Computed values

monoclinic Al3BGaInN6 (space group Cm) / PET-OMat-S (machine-learned potential) / cell volume: 259.2 Å³ / number of formula units Z: 2
orthorhombic BaBiCuTe3 (space group Cmcm) / r2SCAN+rVV10 / cell volume (Z = 4): 757.4 Å³